DFT results

NiZnCl<sub>6</sub> (space group R-3), with the lattice vectors of NiCuCl<sub>6</sub>; HSE; calculated minimum direct band gap: 1.507 eV
HfNb<sub>2</sub>Te<sub>9</sub> (space group P2<sub>1</sub>/m), wavelength: 633, thickness: 10; r²SCAN; CIE b*: -5; CIELAB chroma C*<sub>ab</sub>: 5; solar absorptance of a flat surface: 54 %; visible light transmission (VLT) at 10 nm film thickness: 36 %; spectral width of the hyperbolic region: 0.48 eV; difference in reflectivity between polarization directions at a wavelength of 633 nm: 15 points
Al<sub>2</sub>SbAs (space group P-4m2), superlattice with 2/2 periodicity; PBE0; calculated E<sub>gap</sub>: 2.47 eV
CdNi<sub>2</sub>F<sub>6</sub> (space group P-31m); Boltzmann equation in r²SCAN+U (remark: without scattering by spins); lattice thermal conductivity anisotropy κ<sub>max</sub>/κ<sub>min</sub> at 300 K (r2SCAN+U, BTE): 1.27; r2SCAN+U BTE phonon thermal conductivity κ<sub>ph</sub> in the direction of poorest heat conduction at 300 K: 5.56 W/m-K; r2SCAN+U BTE lattice thermal conductivity κ<sub>lat</sub> at 300 K, averaged over x, y and z: 6.58 W/m-K